Computed values

Q: What does DFT-r2SCAN give for HfH2S in R3m, no. 160 (evaluated at temperature T = 600 K)?
A: The median phonon MFP for thermal transport is 36 nm, the median group speed of heat-conducting phonon modes is 3.0 km/s and the median relaxation time τ of the heat carriers is 10 ps.